| compound | space group | system | theory | volume occupied by a single inserted O atom [Å^3] | O-induced change in net cell magnetic moment (one atom added) [Bohr magnetons] |
|---|---|---|---|---|---|
| tetragonal ThUCu4Si4 | P4/mmm | O interstitial | DFT (r2SCAN) | 9.9 | 21.53 |